First-principles data

We ran HSE06 on arsenopyrite-type FeAsTe and found that its conventional cell volume (Z = 4) is 211.4 Å³ and its volume per atom is 17.62 Å³.
When orthorhombic Sc3InN4 (space group Pmmm, no. 47) is calculated with PBE, the unit-cell volume is 95.40 Å³ and the number of atoms in the cell is 8.
When VWSe3Te (space group P3m1) is calculated with LDA, the volume of the conventional unit cell (6 atoms) is 122.2 Å³ and the volume per atom is 20.36 Å³.
When NiCuAu2 (space group P4/mmm) is calculated with r²SCAN, the volume of the unit cell (Z = 1) is 56.76 Å³.
We ran HSE06 on MgCd3S2Se2 (space group R3m) and found that its unit cell volume (hexagonal axes) is 636.3 Å³ and its number of atoms in the cell is 24.
When monoclinic Al3GaSe4TeS (space group Pm, no. 6) is calculated with PET-OMat-S+D3(BJ) (machine-learned potential), the unit-cell volume is 542.8 Å³ and the number of formula units Z is 2.
We ran PBE on cubic BAs and found that its unit-cell volume (8 atoms) is 112.1 Å³.
When Hf2ZrS4Se2 (space group C2/m) is calculated with PBE+D3(BJ), the volume of the unit cell is 408.7 Å³ and the number of atoms in the cell is 18.
We ran PBEsol on tetragonal Sr2TiSnO6 (space group P4/mmm, no. 123) and found that its cell volume (10 atoms) is 126.2 Å³ and its volume per atom is 12.62 Å³.
When cubic Ba2AuSb (space group Fm-3m, no. 225) is calculated with SCAN, the cell volume (Z = 4) is 558.8 Å³.
When hexagonal Sr2Co2I (space group P6_3/mmc, no. 194) is calculated with r²SCAN, the conventional cell volume (10 atoms) is 272.1 Å³.
We ran PBE on tetragonal NbMoCo6 (space group P4/mmm, no. 123) and found that its cell volume is 94.34 Å³, its number of formula units Z is 1 and its volume per atom is 11.79 Å³.
When hexagonal YAuGe (space group P6_3mc, no. 186) is calculated with HSE06, the unit cell volume (6 atoms) is 124.9 Å³.
We ran TM on tetragonal RhSn2 (space group I4/mcm, no. 140) and found that its unit cell volume (12 atoms) is 231.5 Å³.
When trigonal Ti4B2C2O (space group P-3m1, no. 164) is calculated with r²SCAN, the volume of the unit cell (9 atoms) is 85.95 Å³ and the volume per atom is 9.550 Å³.
We ran SevenNet-0 (machine-learned potential) on orthorhombic Hf2FeCoNi2GaAl (space group Pmm2, no. 25) and found that its unit cell volume is 110.5 Å³ and its number of formula units Z is 1.